DFT results

Crystal	Space group	Functional	Remark	Total magnetic moment [μB per formula unit]
Nb2BeLi2O5	#160	r2SCAN	-	0.00
Ni2AuAg	Fm-3m	r²SCAN+SOC	another spin order may be lower	0.74
Co4Cs3O8	#1	r²SCAN+U	-	1.00
NiTc	#123	r2SCAN	-	0.00
AlFe6PN2	#121	PBE	another spin order may be lower	4.75
K2GaCl5	C2/c	r²SCAN+rVV10	-	0.00
Zr7AgO16	#1	PBE0	the magnetic order is undecided	1.00
PdCeHg	#189	LDA	doubtful	0.46